When Cu(111)/Sb(0001) is calculated with r2SCAN+rVV10, the work of separation (WoS) is 1.41 J m⁻², the minimum atom–atom distance between film and substrate is 2.67 Å and the contact potential is 0.712 eV. When a-In0.87Ge0.13O1.57 is calculated with r2SCAN+rVV10 (remark: a learned potential made the glass), the density is 6.538 g cm⁻³, the tensile modulus is 104.303 GPa, the mean number of nearest neighbours around a cation is 5.444, the avg. bond length is 2.117 Å and the energy of formation from the elements is -1.782 eV per atom. We ran r2SCAN and HSE06 on NaCrSe2 (R-3m) and found that its frequency of the strongest IR mode is 238 cm-1, its integrated IR intensity (strongest peak) is 558 km/mol, its sum of infrared (IR) band intensities is 832 km/mol and its ωLO,max is 283 cm-1. We ran HSE06 with spin–orbit coupling on conduction electrons in Ag2CdGeTe2Se2 (Fmm2) and found that its peak relaxation-time-normalized power factor at 300 K with S at least 100 μV K⁻¹ in absolute value is 1.0 ×10¹⁰ W/(m K² s), its peak relaxation-time-normalized power factor at 600 K with S at least 100 μV K⁻¹ in absolute value is 3.7 ×10¹⁰ W/(m K² s) and its peak relaxation-time-normalized power factor at 900 K with S at least 100 μV K⁻¹ in absolute value is 16 ×10¹⁰ W/(m K² s).